First-principles data

[r²SCAN+U] F11Ni6O (Amm2, #38): hole effective mass along c = 1.5 m_e, hole effective mass along [100] = 1.5 m_e
[r²SCAN] Ge2La6S14Zn (P3, #143): valence-band hole effective mass within the ab plane = 2.8 m_e, hole effective mass along c = 0.77 m_e
[r²SCAN+rVV10] LiRb3Se8U3 (R-3m, #166): valence-band hole effective mass within the ab plane = 3.7 m_e
[r²SCAN] Cr2NiSe4 (C2/m, #12): effective hole mass parallel to b = 0.59 m_e, hole effective mass perpendicular to the ab plane = 0.63 m_e, hole effective mass along [100] = 2.5 m_e
[r²SCAN+U] AgF6GaNi (P-31c, #163): valence-band hole effective mass within the ab plane = 7.7 m_e, hole effective mass along c = 4.6 m_e
[r²SCAN+rVV10] C9H11BrN2O3 (P-1, #2): hole effective mass along [100] = 2.5 m_e, hole mass along an axis tilted 13° from [01−1] = 9.2 m_e, effective mass of holes at 21° to the ac-plane normal = 16 m_e
[r²SCAN+U] Na2BaCrO4 (I-42m): valence-band hole effective mass within the ab plane = 4.7 m_e, hole effective mass along c = 29 m_e
[r²SCAN+rVV10] Br3GdY (C2/m, #12): effective hole mass parallel to b = 2.0 m_e, hole effective mass along [100] = 5.0 m_e
[r²SCAN+U] CrO4W (P2_1/c, #14): hole mass along an axis tilted 10° from [101] = 0.78 m_e, hole mass along an axis tilted 9° from [10−1] = 3.0 m_e, effective hole mass parallel to b = 4.4 m_e
[r²SCAN] K3Na2TcO6 (C2/m): effective hole mass mh parallel to [101] = 3.4 m_e, effective hole mass parallel to b = 11 m_e, hole mass along an axis tilted 2° from [10−1] = 16 m_e
[r²SCAN+rVV10] Ag2O5Te2 (Ima2, #46): effective hole mass parallel to b = 0.99 m_e, hole effective mass along [100] = 1.5 m_e, hole effective mass along c = 1.5 m_e
[r²SCAN] Ca2InO6Ru (P2_1/c, #14): effective hole mass along a direction tilted 2° from the normal to the a–b plane = 2.1 m_e, effective hole mass parallel to b = 2.8 m_e, hole effective mass at 2 degrees from the crystallographic a direction = 3.4 m_e
[r²SCAN] Mg2MnTiN4 (P2/m): hole effective mass at 3 degrees from the crystallographic a direction = 0.44 m_e, effective hole mass parallel to b = 0.80 m_e, effective hole mass along a direction tilted 3° from the normal to the a–b plane = 2.2 m_e
[r²SCAN] AlIn2MnS6 (C2/c, #15): valence-band hole effective mass at an angle of 2° to c = 2.0 m_e, effective hole mass parallel to b = 6.0 m_e, effective mass of holes at 2° to the bc-plane normal = 6.1 m_e
[r²SCAN+rVV10] Cs3La3CeS8 (R-3m): valence-band hole effective mass within the ab plane = 1.4 m_e, hole effective mass along c = 1.9 m_e
[r²SCAN+rVV10] AsCl6Fr (C2/c, #15): hole mass along an axis tilted 14° from [101] = 1.9 m_e, hole mass along an axis tilted 15° from [10−1] = 4.4 m_e, effective hole mass parallel to b = 9.9 m_e